{"compound": "IrLaGe", "space_group": "I4₁md", "method": "r2SCAN meta-GGA", "stiffness coefficient c11 [GPa]": 160, "stiffness coefficient c12 [GPa]": 67.3, "stiffness coefficient c13 [GPa]": 103, "stiffness coefficient c33 [GPa]": 196, "stiffness coefficient c44 [GPa]": 20.2, "stiffness coefficient c66 [GPa]": 25.8}
{"compound": "Cu₂NiSc₃", "space_group": "Cmmm", "method": "r2SCAN meta-GGA", "stiffness coefficient c44 [GPa]": 48.1, "stiffness coefficient c55 [GPa]": 48.2, "stiffness coefficient c66 [GPa]": 42.5}
{"compound": "SnAu₂BaS₄", "space_group": "I222", "method": "r2SCAN+rVV10", "stiffness coefficient c11 [GPa]": 75.1, "stiffness coefficient c12 [GPa]": 34.8, "stiffness coefficient c13 [GPa]": 20.9, "stiffness coefficient c22 [GPa]": 40.3, "stiffness coefficient c23 [GPa]": 25.4, "stiffness coefficient c33 [GPa]": 50.3}
{"compound": "La4CoNi3", "space_group": "Pmm2", "method": "r2SCAN meta-GGA", "stiffness coefficient c44 [GPa]": 25.3, "stiffness coefficient c55 [GPa]": 12.8, "stiffness coefficient c66 [GPa]": 14.1}
{"compound": "Pt2ZnAl3", "space_group": "Pmc21", "method": "r2SCAN meta-GGA", "stiffness coefficient c44 [GPa]": 59.2, "stiffness coefficient c55 [GPa]": 92.4, "stiffness coefficient c66 [GPa]": 91.9}
{"compound": "SrAu2Sn2", "space_group": "P21/m", "method": "r2SCAN meta-GGA", "stiffness coefficient c11 [GPa]": 82.7, "stiffness coefficient c12 [GPa]": 51.7, "stiffness coefficient c13 [GPa]": 70.9, "stiffness coefficient c22 [GPa]": 89.6, "stiffness coefficient c23 [GPa]": 59.9, "stiffness coefficient c33 [GPa]": 98.1}
{"compound": "NaZn(CO3)(OH)", "space_group": "Pc", "method": "r2SCAN meta-GGA", "stiffness coefficient c44 [GPa]": 26.6, "stiffness coefficient c55 [GPa]": 12.2, "stiffness coefficient c66 [GPa]": 17.8, "stiffness coefficient c15 [GPa]": -1.2, "stiffness coefficient c25 [GPa]": 0.8, "stiffness coefficient c35 [GPa]": -0.8}
{"compound": "cubic Laves phase Ir₂La", "method": "r2SCAN meta-GGA", "stiffness coefficient c11 [GPa]": 257, "stiffness coefficient c12 [GPa]": 152, "stiffness coefficient c44 [GPa]": 81.2}
{"compound": "AuPt₂Y₃", "space_group": "P4/mmm", "method": "r2SCAN meta-GGA", "stiffness coefficient c11 [GPa]": 161, "stiffness coefficient c12 [GPa]": 90.2, "stiffness coefficient c13 [GPa]": 82.0, "stiffness coefficient c33 [GPa]": 166, "stiffness coefficient c44 [GPa]": 36.3, "stiffness coefficient c66 [GPa]": 36.8}
{"compound": "BaPd3In", "space_group": "Imma", "method": "r2SCAN meta-GGA", "stiffness coefficient c44 [GPa]": 21.5, "stiffness coefficient c55 [GPa]": 40.7, "stiffness coefficient c66 [GPa]": 26.8}
{"compound": "In₂Cu₂SiS₆", "space_group": "Cc", "method": "r2SCAN meta-GGA", "stiffness coefficient c46 [GPa]": -2.6}
{"compound": "Zr2Ni2Zn", "space_group": "P4/mbm", "method": "r2SCAN meta-GGA", "stiffness coefficient c11 [GPa]": 193, "stiffness coefficient c12 [GPa]": 106, "stiffness coefficient c13 [GPa]": 119, "stiffness coefficient c33 [GPa]": 187, "stiffness coefficient c44 [GPa]": 55.0, "stiffness coefficient c66 [GPa]": 64.5}
{"compound": "Cu₂RhZr₃", "space_group": "Cmmm", "method": "r2SCAN meta-GGA", "stiffness coefficient c44 [GPa]": 42.6, "stiffness coefficient c55 [GPa]": 51.4, "stiffness coefficient c66 [GPa]": 22.6}
{"compound": "Rh₄Ru", "space_group": "I4/m", "method": "r2SCAN meta-GGA", "stiffness coefficient c11 [GPa]": 501, "stiffness coefficient c12 [GPa]": 175, "stiffness coefficient c13 [GPa]": 206, "stiffness coefficient c33 [GPa]": 474, "stiffness coefficient c44 [GPa]": 216, "stiffness coefficient c66 [GPa]": 181}
{"compound": "FeTeS", "space_group": "Pmn2₁", "method": "r2SCAN meta-GGA", "stiffness coefficient c44 [GPa]": 112, "stiffness coefficient c55 [GPa]": 97.1, "stiffness coefficient c66 [GPa]": 72.9}
{"compound": "La2Pd3Cu", "space_group": "Pmm2", "method": "r2SCAN meta-GGA", "stiffness coefficient c44 [GPa]": 6.7, "stiffness coefficient c55 [GPa]": 19.6, "stiffness coefficient c66 [GPa]": 23.2}